Calculated properties

lanthanum oxytelluride in I4/mmm, partner: Al(111), face: (0 0 1) by r2SCAN meta-GGA -> r²SCAN adhesion energy per unit area on aluminum (111) 0.19 J/m^2, wetting ratio with the aluminum (111) surface calculated using the r²SCAN meta-GGA 0.099, r²SCAN-calculated excess energy per unit area of the interface with Al(111) 1.46 J/m^2